First-principles data

- Hg2NaF8 (space group #12): r2SCAN+rVV10 energy above hull 44 meV/atom, cohesive energy 2.40 eV/atom, states at Fermi level 0.30 per eV per atom, unenhanced Sommerfeld coefficient 7.8 mJ/(mol K²), density 6.09 g/cm³, formation energy with spin-orbit coupling -1.535 eV/atom
- In10Ba7 (space group #166): r²SCAN energy above hull 38 meV/atom, cohesive energy 2.83 eV/atom, states at Fermi level 0.42 per eV per atom, unenhanced Sommerfeld coefficient 17.0 mJ/(mol K²), density 5.81 g/cm³
- Nb2TiTe6 (space group #12): r2SCAN+rVV10 energy above hull 23 meV/atom, cohesive energy 4.34 eV/atom, states at Fermi level 0.50 per eV per atom, unenhanced Sommerfeld coefficient 10.62 mJ/(mol K²), density 6.76 g/cm³, formation energy with spin-orbit coupling -0.615 eV/atom
- Ca2Ni4RhAs3 (space group P-4m2): r²SCAN energy above hull 88 meV/atom, cohesive energy 4.29 eV/atom, states at Fermi level 0.74 per eV per atom, unenhanced Sommerfeld coefficient 17.5 mJ/(mol K²), density 6.70 g/cm³
- SnNi8Fe2 (space group #12): r²SCAN energy above hull 78 meV/atom, cohesive energy 4.59 eV/atom, states at Fermi level 0.71 per eV per atom, unenhanced Sommerfeld coefficient 18.4 mJ/(mol K²), density 9.13 g/cm³, formation energy with spin-orbit coupling -0.065 eV/atom
- La2Rh4InSb3 (space group P-4m2): r²SCAN energy above hull 0.0 meV/atom, cohesive energy 4.88 eV/atom, states at Fermi level 0.55 per eV per atom, unenhanced Sommerfeld coefficient 13.0 mJ/(mol K²), density 8.95 g/cm³, formation energy with spin-orbit coupling -0.909 eV/atom
- AuCuSr2As2 (space group #187): r²SCAN energy above hull 21 meV/atom, cohesive energy 3.76 eV/atom, states at Fermi level 0.019 per eV per atom, unenhanced Sommerfeld coefficient 0.30 mJ/(mol K²), density 6.84 g/cm³, formation energy with spin-orbit coupling -0.988 eV/atom
- LaFeGe2 (space group Cmmm): r²SCAN energy above hull 59 meV/atom, cohesive energy 4.62 eV/atom, states at Fermi level 0.53 per eV per atom, unenhanced Sommerfeld coefficient 4.96 mJ/(mol K²), density 6.97 g/cm³
- In2PdY (space group #63): r²SCAN energy above hull 8 meV/atom, cohesive energy 4.02 eV/atom, states at Fermi level 0.40 per eV per atom, unenhanced Sommerfeld coefficient 3.72 mJ/(mol K²), density 8.02 g/cm³
- PdV12Si3 (space group #47): r²SCAN energy above hull 9 meV/atom, cohesive energy 5.05 eV/atom, states at Fermi level 1.04 per eV per atom, unenhanced Sommerfeld coefficient 39.2 mJ/(mol K²), density 6.40 g/cm³
- Rh3SmSi2 (space group #191): r²SCAN energy above hull 45 meV/atom, states at Fermi level 0.24 per eV per atom, unenhanced Sommerfeld coefficient 3.36 mJ/(mol K²), density 8.86 g/cm³
- In5Sc4Ba (space group #123): r²SCAN energy above hull 64 meV/atom, cohesive energy 3.51 eV/atom, states at Fermi level 0.63 per eV per atom, unenhanced Sommerfeld coefficient 15.0 mJ/(mol K²), density 5.93 g/cm³